Simulation summary

r2SCAN meta-GGA gives monoclinic AcTh₃Ru₄ [Pm, no. 6] a unit cell volume of 184.1 Å³, a number of atoms in the cell of 8 and a volume per atom of 23.01 Å³.

GFN1-xTB (tight binding) predicts that cubic Ga₄As₃Bi [P4̄3m, no. 215] has a unit cell volume (8 atoms) of 218.6 Å³.

PET-OMat-S (machine-learned potential) predicts that V7W5 [Cmmm] has a unit cell volume of 350.1 Å³ and a number of atoms in the cell of 24.

r²SCAN+D3(BJ) predicts that W2S3Se [R3m] has a unit cell volume (hexagonal axes, 18 atoms) of 334.5 Å³.